First-principles data

With r2SCAN+U, we obtain for ferropseudobrookite (ferrous dititanate) (remark: without LO-TO splitting) a highest Γ-point phonon frequency of 764 cm⁻¹.
With r2SCAN+rVV10, we obtain for USrK₂Te₄ [P2/m, no. 10] an energy above the convex hull of 8 meV per atom, an atomisation energy per atom of 3.90 eV/atom and a density of 5.05 g/cm3.